Simulation summary

DFT (r2SCAN) predicts that trigonal PdCuSn2 (space group P-3m1, No. 164) has a frequency of the lowest Γ-point optical mode (negative values denote imaginary frequencies) of 116.3 cm⁻¹.